First-principles data

crystal; symmetry; theory; remark; energy of mixing from SrNiSi3 and SrNiGe3 in the I4mm structure [meV/atom]
Sr2Ni2SiGe5; Amm2; LDA; doubtful: it includes the strain energy of another functional's geometry; 7.711